Al4NP2Sb (Pmm2) was studied in PBEsol, where its volume of the conventional unit cell equals 149.8 Å³ and its number of atoms in the cell equals 8.

Within PET-OMat-S (machine-learned potential), RuCoGa2 (P4/mmm) is found to have a volume of the conventional unit cell of 52.21 Å³ and a number of atoms in the cell of 4.

Within SevenNet-0 (machine-learned potential), Ba2ScAgO4 (P4/mmm) is found to have a volume of the conventional unit cell (8 atoms) of 148.6 Å³.

MnFe3 (P4/mmm) was studied in MEAM (force field), where its volume of the conventional unit cell (Z = 1) equals 47.39 Å³.

TiNb2N3 (I4/mmm) was studied in PBE, where its volume of the conventional unit cell (12 atoms) equals 125.0 Å³ and its volume per atom equals 10.42 Å³.

AgHg2InSe2S2 (Fmm2) was studied in PBEsol, where its volume of the conventional unit cell equals 840.0 Å³ and its number of formula units Z equals 4.

InN (P-6m2) was studied in PBEsol, where its volume of the conventional unit cell (Z = 1) equals 26.07 Å³.

Within r²SCAN+U, MnScThO5 (Pc) is found to have a volume of the conventional unit cell (Z = 10) of 984.8 Å³ and a volume per atom of 12.31 Å³.

Within HSE06, LiTi2V2O6 (C2/m) is found to have a volume of the conventional unit cell (22 atoms) of 216.9 Å³.

Within r²SCAN+rVV10, Cu2HgSiTe2S2 (C2) is found to have a volume of the conventional unit cell of 367.7 Å³, a number of formula units Z of 2 and a volume per atom of 22.98 Å³.

TaGeP (P4/nmm) was studied in WC, where its volume of the conventional unit cell (Z = 2) equals 94.55 Å³.

Within PET-OMat-S (machine-learned potential), FeCoNi6 (P4/mmm) is found to have a volume of the conventional unit cell (Z = 1) of 87.22 Å³ and a volume per atom of 10.90 Å³.